Simulation summary

CdAg3 [P-6m2] was studied in rSCAN (remark: doubtful), where its average vF equals 12.09 10⁵ m/s.

Within HSE06, Pd2CuIn [P4/mmm, #123] ((110) biaxial strain, ε = +1%) (remark: doubtful) is found to have an average vF of 6.887 10⁵ m/s.

Sr2IrZn [R3m, #160] was studied in MS1 (remark: doubtful), where its average vF equals 4.126 10⁵ m/s.

HfPdGa [P-6m2, #187] was studied in r2SCAN+SOC (remark: doubtful), where its average vF equals 4.425 10⁵ m/s.

B19 WIr [Pmma] (+1.2% uniaxial strain along [001]) was studied in HSE06 (remark: doubtful), where its average vF equals 6.392 10⁵ m/s.

Within GGA-PBEsol, CaYPt2 [P4/mmm, #123] (uniaxial strain ε = +0.75% along [001]) (remark: doubtful) is found to have an average vF of 6.902 10⁵ m/s.

Within r²SCAN, RuPtNi2 [P4/mmm] (remark: doubtful) is found to have an average vF of 3.357 10⁵ m/s.